First-principles data

With r2SCAN+rVV10, we obtain for MoSe₂Te₂W (P-6m2, No. 187) a minimum molybdenum–selenium bond distance d_min of 2.55 angstrom and a minimum tungsten–tellurium bond distance d_min of 2.70 angstrom. Calculations on Nd₂O₄SeSi (Pbcm, No. 57) with r²SCAN yield a minimum silicon–oxygen bond distance d_min of 1.63 angstrom, a minimum neodymium–oxygen bond distance d_min of 2.47 angstrom and a minimum neodymium–selenium bond distance d_min of 2.98 angstrom. With r²SCAN, we obtain for Zn₁₇Ga₂ intermetallic (R-3m, No. 166) a minimum Zn–Zn interatomic distance of 2.46 angstrom and a minimum zinc–gallium bond distance d_min of 2.84 angstrom. Calculations on α-Bi₂Rh with r²SCAN yield a minimum rhodium–bismuth bond distance d_min of 2.69 angstrom. With r2SCAN+rVV10, we obtain for magnesium cadmium indium selenide (MgCdIn₄Se₈) (R3m, No. 160) a minimum cadmium–selenium bond distance d_min of 2.60 angstrom, a minimum indium–selenium bond distance d_min of 2.62 angstrom and a minimum magnesium–selenium bond distance d_min of 2.67 angstrom. Calculations on titanium vanadium gold carbide (Ti₂VAuC) (P4/mmm, No. 123) with r²SCAN yield a minimum vanadium–carbon bond distance d_min of 1.99 angstrom, a minimum titanium–carbon bond distance d_min of 2.09 angstrom and a minimum titanium–gold bond distance d_min of 2.89 angstrom. With r²SCAN, we obtain for K₃O₆Sb₂Tm (P-3m1, No. 164) a minimum antimony–oxygen bond distance d_min of 1.93 angstrom, a minimum thulium–oxygen bond distance d_min of 2.22 angstrom and a minimum potassium–oxygen bond distance d_min of 2.84 angstrom. Calculations on KCuPuCl6 (P-1) with r2SCAN+U+rVV10 yield a minimum copper–chlorine bond distance d_min of 2.41 angstrom, a minimum plutonium–chlorine bond distance d_min of 2.62 angstrom and a minimum potassium–chlorine bond distance d_min of 3.07 angstrom. With r2SCAN+U+rVV10, we obtain for sodium molybdenum bromide (Na₃MoBr₈) (C222, No. 21) a minimum molybdenum–bromine bond distance d_min of 2.54 angstrom and a minimum sodium–bromine bond distance d_min of 2.81 angstrom. With r²SCAN, we obtain for La₂Ni₉Al₁₆ intermetallic (Immm, No. 71) a minimum nickel–aluminum bond distance d_min of 2.35 angstrom and a minimum lanthanum–nickel bond distance d_min of 3.18 angstrom. With r²SCAN, we obtain for BaNiPdZn intermetallic (R3m, No. 160) a minimum nickel–zinc bond distance d_min of 2.52 angstrom, a minimum palladium–zinc bond distance d_min of 2.54 angstrom and a minimum barium–nickel bond distance d_min of 2.98 angstrom. Calculations on Na2LaNpO6 (P21/c) with r²SCAN yield a minimum neptunium–oxygen bond distance d_min of 2.00 angstrom, a minimum lanthanum–oxygen bond distance d_min of 2.37 angstrom and a minimum sodium–oxygen bond distance d_min of 2.37 angstrom. With r2SCAN+rVV10, we obtain for C₃₅H₂₄N₂O₁₄Rh₂ (P-1, No. 2) a minimum hydrogen–carbon bond distance d_min of 1.08 angstrom, a minimum carbon–oxygen bond distance d_min of 1.16 angstrom, a minimum nitrogen–carbon bond distance d_min of 1.34 angstrom, a minimum C–C interatomic distance of 1.38 angstrom and a minimum rhodium–oxygen bond distance d_min of 2.03 angstrom. With r²SCAN, we obtain for palladium platinum antimonide (Pd₂PtSb) (P4/mmm, No. 123) a minimum Pd–Pd interatomic distance of 2.84 angstrom and a minimum platinum–antimony bond distance d_min of 2.84 angstrom. With r²SCAN, we obtain for CaCu₉Ag₂ intermetallic (R-3m, No. 166) a minimum Cu–Cu interatomic distance of 2.42 angstrom, a minimum copper–silver bond distance d_min of 2.82 angstrom and a minimum calcium–copper bond distance d_min of 2.86 angstrom. With r²SCAN, we obtain for IrLaNP (P4/nmm, No. 129) a minimum phosphorus–nitrogen bond distance d_min of 1.67 angstrom, a minimum iridium–phosphorus bond distance d_min of 2.37 angstrom and a minimum lanthanum–nitrogen bond distance d_min of 2.48 angstrom. With r2SCAN+rVV10, we obtain for Cl₄ILiPa (C2/m, No. 12) a minimum lithium–chlorine bond distance d_min of 2.29 angstrom, a minimum protactinium–chlorine bond distance d_min of 2.64 angstrom and a minimum protactinium–iodine bond distance d_min of 3.11 angstrom. Calculations on barium iridium fluoride (Ba₈IrF₂) (C2/m, No. 12) with r2SCAN+rVV10 yield a minimum barium–fluorine bond distance d_min of 2.55 angstrom and a minimum barium–iridium bond distance d_min of 3.02 angstrom. With r2SCAN+rVV10, we obtain for C₁₂H₁₄BrCuN₂ (P-1, No. 2) a minimum hydrogen–carbon bond distance d_min of 1.08 angstrom, a minimum nitrogen–carbon bond distance d_min of 1.34 angstrom, a minimum C–C interatomic distance of 1.38 angstrom, a minimum nitrogen–copper bond distance d_min of 1.92 angstrom and a minimum copper–bromine bond distance d_min of 2.52 angstrom. With r2SCAN+U, we obtain for Li6V2OF11 (P1) a minimum vanadium–oxygen bond distance d_min of 1.69 angstrom, a minimum lithium–fluorine bond distance d_min of 1.80 angstrom and a minimum vanadium–fluorine bond distance d_min of 1.89 angstrom. Calculations on Cu₂F₈Ge (C2/m, No. 12) with r2SCAN+rVV10 yield a minimum germanium–fluorine bond distance d_min of 1.80 angstrom and a minimum copper–fluorine bond distance d_min of 1.85 angstrom. With r2SCAN+rVV10, we obtain for barium gallium uranium chloride (BaGa₂UCl₈) (Pmmm, No. 47) a minimum uranium–chlorine bond distance d_min of 2.70 angstrom, a minimum gallium–chlorine bond distance d_min of 2.88 angstrom and a minimum barium–chlorine bond distance d_min of 3.08 angstrom. With r²SCAN, we obtain for TiCuGa intermetallic (Imma, No. 74) a minimum Cu–Cu interatomic distance of 2.45 angstrom, a minimum copper–gallium bond distance d_min of 2.46 angstrom and a minimum titanium–gallium bond distance d_min of 2.87 angstrom. With r²SCAN, we obtain for calcium rhodium zinc phosphide (Ca₂Rh₅ZnP₂) (P4/mbm, No. 127) a minimum rhodium–phosphorus bond distance d_min of 2.33 angstrom, a minimum calcium–phosphorus bond distance d_min of 2.74 angstrom and a minimum rhodium–zinc bond distance d_min of 2.74 angstrom.